Simulation summary

Crystal  Space group  Functional  μ0M [T]  Fermi-level spin polarization [%]
MnSbF₂  R3̄m, No. 166  r2SCAN+U+rVV10  0.73  -2